Calculated properties

Crystal	Symmetry	System	Functional	Remark	Result
A-type La2O3	-	pair made of a Ge substitutional on La and a Hf substitutional on La	r2SCAN meta-GGA	the host may rearrange around Ge_La–Hf_La(0)	complex binding energy (energy released on pairing) for Ge_La′ + Hf_La^• → (Ge_La–Hf_La)^× 0.58 eV
ZnCo4Ta	F-43m, cubic	-	r2SCAN meta-GGA	-	Ta-5d N(EF) per eV per Ta atom 0.61; Co-3d N(EF) per eV per Co atom 1.25; Zn-3d N(EF) per eV per Zn atom 0.015
CrPrTeO6	P-31c, trigonal	-	r2SCAN+U	-	phonon cut-off frequency ν_max 736 cm-1; average phonon frequency 386 cm-1; Debye temperature from the mean phonon frequency 741 K; largest frequency gap in the phonon band structure 69 cm-1; phonon zero-point energy EZP 71.9 meV/atom; constant-volume specific heat capacity at 298 K 0.395 J/g·K
In2RhIr	P4/mmm, tetragonal	neutral Rh-on-In antisite defect, supercell size: 32 atoms	r2SCAN+SOC	-	average DOS within approximately ±0.4 eV of the Fermi level 0.480 states/eV per atom